DFT results

With r2SCAN+D3(BJ), we obtain for a neutral Cu-on-As antisite (CuAs) in orthorhombic CuAsSe₂ (Pnma) (32-atom cell, chemical potentials of the pure elements) an energy of formation of 0.24 eV.

With GAM, we obtain for a neutral Ni vacancy defect (VNi) (site 2 of 5) in tetragonal MoNi₁₄Ga (P4/mmm) (32-atom cell, chemical potentials of the pure elements) (remark: doubtful: it includes the strain energy of another functional's geometry) an energy of formation of 1.78 eV.

Calculations on a neutral Fe vacancy (site 2 of 4) in Fe15Pd (Pm-3m) (32-atom cell, Fe-rich) with PBEsol yield an energy of formation of 2.20 eV.

With HSE06, we obtain for a neutral Si vacancy defect (VSi) (9-fold site) in monoclinic Ti₃Ni₄Si₄ (C2/m) (33-atom cell, chemical potentials of the pure elements) (remark: doubtful: it includes the strain energy of another functional's geometry) an energy of formation of 3.74 eV.

With HSE06, we obtain for a neutral Si vacancy defect (VSi) in orthorhombic TiIrSi (Pnma) (24-atom cell, chemical potentials of the pure elements) (remark: doubtful: it includes the strain energy of another functional's geometry) an energy of formation of 3.30 eV.

Calculations on a neutral Pt vacancy defect (VPt) (next to 8 Ni and 4 Pt) in monoclinic NiPt (C2/m) (32-site supercell, μ_Ni at the Ni-rich limit) with BEEF-vdW (remark: doubtful: it includes the strain energy of another functional's geometry) yield an energy of formation of 1.15 eV.

With r2SCAN+U, we obtain for a neutral Cu vacancy defect (VCu) in orthorhombic CuFeO(PO₄) (Pnma) (in the copper-rich limit) an energy of formation of 3.19 eV.

Calculations on a neutral N-on-P antisite in V4CP2N (P-3m1) (32-atom cell, from the pure elements) with MACE-MPA-0 (machine-learned potential) yield an energy of formation of 1.13 eV.

Calculations on a neutral Ca vacancy defect (VCa) in orthorhombic Ca₂TiO₄ (Pnma) (4a position, fractional coordinates 0, 0, 0, calcium-rich environment) with r2SCAN yield an energy of formation of 10.37 eV.

With r2SCAN+rVV10, we obtain for a neutral O vacancy defect (VO) (next to 1 Fe and 1 Ta) in orthorhombic Pb₂FeTaO₆ (Amm2) (30-atom cell, chemical potentials of the pure elements) (remark: not the ground state; doubtful: it includes the strain energy of another functional's geometry) an energy of formation of 4.60 eV.

Calculations on a neutral P-on-Ga antisite (PGa) (next to 4 Sb) in orthorhombic In₂Ga₂PSb₃ (Amm2) (32-atom cell, chemical potentials of the pure elements) with r2SCAN yield an energy of formation of 1.88 eV.

Calculations on the neutral F interstitial (Fᵢ) in tetragonal TiV₂MoO₁₀ (P4) (28-atom cell, chemical potentials of the pure elements) with r2SCAN yield an energy of formation of -0.53 eV.